DFT results

formula & symmetry & theory & result \\
\hline
monoclinic SrLaPdGe2 & C2/m & r²SCAN & conventional cell volume (Z = 4) 498.6 Å³; volume per atom 24.93 Å³ \\
orthorhombic Dy3Rh3Ga8 & Immm & r²SCAN & conventional cell volume 495.6 Å³; number of formula units Z 2 \\